PET-OMAD-S (machine-learned potential) gives monoclinic Ga₂AsP (Cm) a unit-cell volume of 512.1 Å³ and a number of formula units Z of 6.